Task: estimate the DFT-r2SCAN result for orthorhombic WMn3B4 (No. 38).
Answer: net moment 0.00 μB/formula unit

Q: What does DFT-r2SCAN give for monoclinic Mg2Cr5C3 (No. 11)?
A: The net moment is 0.00 μB/formula unit.

Task: estimate the optB86b-vdW result for rhombohedral GeMo2Te5 (No. 160).
Answer: net moment 0.00 μB/formula unit

Task: estimate the DFT-r2SCAN result for orthorhombic Nb36OsSi23 (No. 25).
Answer: net moment 0.00 μB/formula unit

Q: What does PBEsol+SOC give for Ir2CoGa (P4/mmm) (remark: not the ground state)?
A: The net moment is 1.41 μB/formula unit.

Task: estimate the r2SCAN+U result for tetragonal AgCuVO4 (No. 82).
Answer: net moment 0.00 μB/formula unit

Q: What does DFT-HSE06 give for tetragonal SrVMnP2 (No. 119) (remark: doubtful)?
A: The net moment is 2.0 μB/formula unit.

Task: estimate the PW91 result for tetragonal Pb2TiTaO6 (No. 123).
Answer: net moment 0.32 μB/formula unit

Q: What does DFT-r2SCAN give for orthorhombic Mo4CH2 (No. 55)?
A: The net moment is 0.00 μB/formula unit.

Task: estimate the r2SCAN+D3(BJ)-ATM result for tetragonal K4IrO4 (No. 87) (remark: other calculations of this phase find no net moment).
Answer: net moment 3.00 μB/formula unit

Q: What does r2SCAN+rVV10 give for orthorhombic Hf4BN2 (No. 63)?
A: The net moment is 0.00 μB/formula unit.

Task: estimate the r2SCAN+rVV10 result for BaAl2Te4 (Cccm).
Answer: net moment 0.00 μB/formula unit

Q: What does DFT-r2SCAN give for tetragonal SrAu2Ga2 (No. 129)?
A: The net moment is 0.00 μB/formula unit.

Task: estimate the rVV10 result for Ti3NbC2N2 (Pmm2) (remark: another spin order may be lower).
Answer: net moment 0.64 μB/formula unit

Task: estimate the DFT-r2SCAN result for trigonal CuNiSe2 (No. 164).
Answer: net moment 1.06 μB/formula unit

Task: estimate the DFT-r2SCAN result for orthorhombic UVC2 (No. 62).
Answer: net moment 0.00 μB/formula unit

Task: estimate the DFT-r2SCAN result for Ac2Ti3O9 (Cmmm).
Answer: net moment 0.00 μB/formula unit

Task: estimate the DFT-r2SCAN result for cubic plumbous fluoride.
Answer: net moment 0.00 μB/formula unit

Q: What does DFT-PBEsol give for tetragonal MgMnPd6 (No. 107)?
A: The net moment is 4.53 μB/formula unit.

Task: estimate the r2SCANh result for monoclinic Ca5Si2N6 (No. 15).
Answer: net moment 0.00 μB/formula unit